Mo$_{3}$BaTe$_{3}$ [P6$_{3}$/m, No. 176]; r²SCAN; cell volume 371.5 Å³; number of formula units Z 2
Fe$_{2}$MgO$_{4}$ [I4$_{1}$/amd, No. 141]; SevenNet-0 (machine-learned potential) (remark: doubtful); unit cell volume (Z = 4) 312.6 Å³
Sr4CdInSi2 [Pmm2]; PBEsol; cell volume V 246.6 Å³; number of atoms in the cell 8; volume per atom 30.82 Å³
RuSc$_{2}$Mg [P4/mmm, No. 123]; MACE-MPA-0 (machine-learned potential); unit cell volume (4 atoms) 80.07 Å³
Co2PSb [P-6m2]; PET-OMat-S (machine-learned potential); unit cell volume 58.05 Å³; number of atoms in the cell 4
TiV2SiC4 [P3m1]; PET-OMAD-S (machine-learned potential); unit cell volume 91.28 Å³; number of formula units Z 1
KLa<sub>2</sub>PTe<sub>2</sub> [P-3m1, no. 164]; r²SCAN+rVV10; unit-cell volume 205.4 Å³; number of atoms in the cell 6
α-PtO$_{2}$ [P$\bar{3}$m1, No. 164]; r²SCAN+D3(BJ); conventional cell volume (3 atoms) 34.48 Å³; volume per atom 11.49 Å³